- tetragonal AlInP2(112) [zincblende (110)]/rhombohedral TlBiTe2(10-14): r2SCAN+rVV10 ideal work of separation 0.47 J/m2, minimum interfacial distance 2.51 angstrom, interfacial dipole shift 0.47 eV
- hexagonal Ho(10-10)/triclinic CaGe2O5(10-1), lattice match 3: r2SCAN+rVV10 (remark: this method failed a lab check: work of separation) ideal work of separation 5.61 J/m2
- hexagonal SrAg5(11-21)/rhombohedral Al2O3(01-12): r2SCAN+rVV10 (remark: this method failed a lab check: work of separation) ideal work of separation 1.07 J/m2
- tetragonal ZnSiAs2(110)/tetragonal AlGaAs2(100) [zincblende (110)]: r2SCAN+rVV10 work of separation W_sep 1.84 J/m2, minimum distance across the interface 2.39 angstrom, potential step due to the interface dipole 0.17 eV
- tetragonal TaRu(101)/cubic PrPt2(110): r2SCAN+rVV10 ideal work of separation 3.86 J/m2, minimum interfacial distance 2.47 angstrom, work function difference (TaRu minus PrPt2) 0.999 eV
- tetragonal ZnSnP2(100)/tetragonal ZnGeAs2(100), lattice match 2: r2SCAN+rVV10 work of separation W_sep 1.90 J/m2, minimum distance across the interface 2.35 angstrom, potential step due to the interface dipole 0.05 eV
- film of Cr(110) on Ti-terminated Ti5Si3(0001): r2SCAN+rVV10 ideal work of separation 2.75 J/m2, adhesion work (no more than twice the surface energy of the metal) 2.75 J/m2, equilibrium wetting angle θeq 97 degrees, film–substrate separation 1.04 angstrom
- P-6m2 WN(10-10) on Fm-3m VN(100): r2SCAN+rVV10 ideal work of separation 2.38 J/m2, minimum interfacial distance 2.07 angstrom, work function difference (WN minus VN) 1.27 eV
- cubic TiC(100)/cubic Cu(111): r2SCAN+rVV10 ideal work of separation 2.46 J/m2, minimum interfacial distance 2.13 angstrom, work function difference (TiC minus Cu) -0.34 eV
- tetragonal Ca4Bi2O(001)/tetragonal Sr4P2O(001): r2SCAN+rVV10 ideal work of separation 1.14 J/m2, minimum interfacial distance 3.04 angstrom, interfacial dipole shift 1.65 eV
- Fm-3m KH(100) on Pm-3m BaSnO3(110), fit 2: r2SCAN+rVV10 ideal work of separation 0.517 J/m2, minimum interfacial distance 2.62 angstrom, interfacial dipole shift -1.29 eV
- orthorhombic Pd2B(010)/monoclinic Co2Al9(001): r2SCAN+rVV10 ideal work of separation 3.42 J/m2, minimum interfacial distance 2.00 angstrom, work function difference (Pd2B minus Co2Al9) 0.13 eV
- cubic Rh2P(110)/monoclinic Cu2SnS3(010): r2SCAN+rVV10 (remark: this method failed a lab check: work of separation) ideal work of separation 1.94 J/m2
- cubic VN(100)/cubic HgPo(100): r2SCAN+rVV10 ideal work of separation 0.87 J/m2, minimum interfacial distance 2.96 angstrom, work function difference (VN minus HgPo) -0.96 eV
- tetragonal Ti5Te4(110)/orthorhombic RuB2(001): r2SCAN+rVV10 ideal work of separation 2.08 J/m2, minimum interfacial distance 2.30 angstrom, work function difference (Ti5Te4 minus RuB2) 0.20 eV
- P42/nmc Zn3P2(001) on F-43m ZnSe(100): r2SCAN+rVV10 ideal work of separation 1.55 J/m2, minimum interfacial distance 2.33 angstrom, interfacial dipole shift -1.80 eV
- tetragonal Ta2Ni(211)/rhombohedral KPrO2(10-14): r2SCAN+rVV10 (remark: this method failed a lab check: work of separation) ideal work of separation 1.58 J/m2
- cubic CaF2(111)/trigonal Pr2O3(0001): r2SCAN+rVV10 ideal work of separation 1.55 J/m2, minimum interfacial distance 2.41 angstrom, interfacial dipole shift 0.399 eV
- film of Cu(111) on LaOCl(001): r2SCAN+rVV10 (remark: this method failed a lab check: a work of adhesion's change between two substrates) ideal work of separation 0.45 J/m2, adhesion work (no more than twice the surface energy of the metal) 0.45 J/m2, equilibrium wetting angle θeq 139 degrees
- cubic NbN(100)/hexagonal WB2(10-12): r2SCAN+rVV10 ideal work of separation 3.48 J/m2, minimum interfacial distance 2.12 angstrom, work function difference (NbN minus WB2) -1.49 eV
- cubic Cu(110)/orthorhombic Sc2S3(001): r2SCAN+rVV10 (remark: this method failed a lab check: work of separation) ideal work of separation 1.36 J/m2
- film of V(110) on K-terminated KMgF3(001): r2SCAN+rVV10 (remark: this method failed a lab check: a work of adhesion's change between two substrates) ideal work of separation 0.39 J/m2, adhesion work (no more than twice the surface energy of the metal) 0.39 J/m2, equilibrium wetting angle θeq 150 degrees
- orthorhombic CaSc2O4(001)/tetragonal SnO2(100): r2SCAN+rVV10 ideal work of separation 1.72 J/m2, minimum interfacial distance 2.03 angstrom, interfacial dipole shift -1.25 eV
- tetragonal ZrSiSe(001)/tetragonal PbTiO3(100): r2SCAN+rVV10 (remark: this method failed a lab check: work of separation) ideal work of separation 0.409 J/m2
- trigonal Ta2C(01-11)/hexagonal InN(11-20): r2SCAN+rVV10 (remark: this method failed a lab check: work of separation) ideal work of separation 3.31 J/m2
- rhombohedral Y2C(10-14)/rhombohedral Ga2O3(01-12): r2SCAN+rVV10 (remark: this method failed a lab check: work of separation) ideal work of separation 3.49 J/m2
- Cmcm ZrSi2(010) on F-43m ZnSe(100), fit 2: r2SCAN+rVV10 (remark: this method failed a lab check: work of separation) ideal work of separation 1.63 J/m2
- orthorhombic MgB4(101)/cubic Ge(100): r2SCAN+rVV10 ideal work of separation 2.10 J/m2, minimum interfacial distance 2.05 angstrom, interfacial dipole shift -1.46 eV
- tetragonal TaO2(110)/trigonal MgI2(0001): r2SCAN+rVV10 (remark: this method failed a lab check: work of separation) ideal work of separation 0.409 J/m2
- cubic HoAuSn(110)/cubic Si(110): r2SCAN+rVV10 ideal work of separation 2.22 J/m2, minimum interfacial distance 2.47 angstrom, interfacial dipole shift -1.09 eV
- orthorhombic KCuO2(010)/cubic IrP3(110): r2SCAN+rVV10 ideal work of separation 0.657 J/m2, minimum interfacial distance 2.03 angstrom, interfacial dipole shift -2.48 eV
- Pnma NiGe(001) on P212121 KAs(001): r2SCAN+rVV10 (remark: this method failed a lab check: work of separation) ideal work of separation 0.76 J/m2